Compound	Space group	System	Method	Slab thickness between the outermost nuclei [Å]	Shortest interatomic distance [Å]
orthorhombic SrHN	Cmcm	(001)-oriented surface, 16.3 Å thin film	HSE06	15.34	1.033